First-principles data

Compound & Symmetry & Functional & Remark & Static dielectric constant ε$_0$ & observed \\
\hline
Sr$_2$AuRhO$_6$ (strontium gold rhodium oxide) & C2/m, no. 12 & PBEsol+U & - & 18.1 & - \\
Li$_2$CaMgBrCl$_5$ & P1, no. 1 & DFT-r2SCAN & - & 8.6 & - \\
clinoenstatite (MgSiO$_3$) & P2$_1$/c, no. 14 & DFT-r2SCAN & - & 6.9 & static permittivity 6 (clinoenstatite) \\
MnPtSbO$_6$ & Pc, no. 7 & r2SCAN+U and HSE06 & - & 11.4 & - \\
Y$_2$Ni$_2$O$_7$ (yttrium nickel oxide) & Fd$\bar{3}$m, no. 227 & r2SCAN+U & - & 19.3 & - \\
calcite-type CdCO$_3$ & - & DFT-r2SCAN & - & 9.8 & - \\
In$_2$AlAs$_3$ (indium aluminum arsenide) & I$\bar{4}$m2, no. 119 & HSEsol & - & 12.5 & - \\
Sr2Bi2O5 & P21/m & DFT-r2SCAN & - & 9.4 & - \\
BiScS$_3$ (bismuth scandium sulfide) & Pnma, no. 62 & DFT-r2SCAN & - & 49.9 & - \\
GeS$_2$ & Fdd2, no. 43 & DFT-PBEsol & - & 7.0 & - \\
Al$_7$P$_5$As$_2$ & R3m, no. 160 & DFT-PBEsol & - & 10.8 & - \\
HfTiSi$_2$C$_4$ & P3m1, no. 156 & DFT-PBEsol & doubtful & 18.4 & - \\
K$_2$InBiIBr$_5$ & P1, no. 1 & DFT-PBEsol & - & 15.5 & - \\
Li$_8$N$_2$Se & I4$_1$md, no. 109 & DFT-r2SCAN & - & 18.6 & - \\
BiCoO(PO$_4$) & P2$_1$/c, no. 14 & r2SCAN+U and HSE06 & - & 13.5 & - \\
Ga$_4$GeS$_7$ & Pc, no. 7 & DFT-r2SCAN & - & 11.2 & - \\